Simulation summary

Q: What does r²SCAN+rVV10 with HSE06 band edges give for BaS(100) (Fm-3m)/RbN<sub>3</sub>(112) (I4/mcm), coincidence cell 3?
A: The barrier height for holes going from BaS to RbN<sub>3</sub> is 1.43 eV and the barrier height for electrons going from RbN<sub>3</sub> to BaS is -1.06 eV.

Task: estimate the r2SCAN meta-GGA result for SrSc4Ni5 (P4/mmm).
Answer: worst-axis resistivity scaling figure of merit ρ<sub>0</sub> × λ 33.4 ×10⁻¹⁶ Ω m²

Task: estimate the HSE06 hybrid DFT result for RhSrH<sub>5</sub> (Pbcm, orthorhombic).
Answer: calculated smallest valence-to-conduction band separation at the same k-point 2.90 eV and calculated E<sub>g</sub> (with SOC) 2.53 eV

Task: estimate the r2SCAN meta-GGA result for Ga<sub>3</sub>Ru<sub>4</sub>Sc (Pmmm, orthorhombic).
Answer: mean Bader charge on scandium atoms 1.50 e, mean Bader charge on ruthenium atoms -0.69 e and mean Bader charge on gallium atoms 0.42 e

Q: What does mBEEF give for Al<sub>8</sub>In<sub>2</sub>N<sub>8</sub>SbAs (P-4, tetragonal) (remark: doubtful)?
A: The hole effective mass (harmonic mean over directions) is 2.165 m_0.

Task: estimate the r2SCAN meta-GGA result for Zn<sub>2</sub>Ni<sub>3</sub>La (P6/mmm, hexagonal).
Answer: imaginary part of the interband dielectric function at 3 eV 14 and imaginary part of the interband dielectric function at 5 eV 6.6

Task: estimate the r²SCAN+rVV10 with HSE06 band edges result for an In self-interstitial (In<sub>i</sub>) in InBiTe<sub>2</sub> (R3m, rhombohedral) (remark: further charges may be stable; The perfect crystal gains by a distortion that a defect or a carrier set off in another calculation, so it is probably unstable at 0 K, and these numbers are for the undistorted form).
Answer: charge-state transition level (+1/-1) referenced to the VBM 0.08 eV and charge-state transition level (+1/-1) under the CBM 0.06 eV

Q: What does PBEsol+DMFT at 600 K with a fixed double counting give for LiNiN (Pmc21) (double counting: fixed, bands: pbesol, kelvin: 600)?
A: The magnetic-ion share of the DMFT DOS at the gap edge where that share is smaller (0 if gapless or if a wide band sets the gap) is 0.00 %.

Task: estimate the HSE06 hybrid DFT result for migration of the In<sub>Hf</sub>–v<sub>Hf</sub> pair in polar orthorhombic HfO<sub>2</sub> (net charge -5) (remark: The guest and the vacancy have formal charges of one sign, so they may repel, and be kept together only by the definition; The r2SCAN search in 96 sites also met a path whose top is at only about 2.2 eV).
Answer: barrier to migration along the (0 1 0) plane 2.77 eV and maximum saddle-point energy of jumps in which the solute moves 2.54 eV

Task: estimate the HSE06 hybrid DFT result for Ga<sub>2</sub>Ca<sub>2</sub>S<sub>5</sub> (P-3m1, trigonal).
Answer: calculated smallest valence-to-conduction band separation at the same k-point 1.76 eV

Q: What does r2SCAN meta-GGA give for NiZnSb<sub>2</sub> (P-3m1, trigonal) (same cell size and shape as AuNiSb<sub>2</sub>)?
A: The bulk resistivity at room temperature is 23.0 μΩ cm.

Q: What does r2SCAN meta-GGA give for L12 GaPt<sub>3</sub> (Pm-3m, cubic)?
A: The CIELAB lightness is 84, the colour parameter a* is 0.00, the colour coordinate b* is -2 and the chroma C* is 2.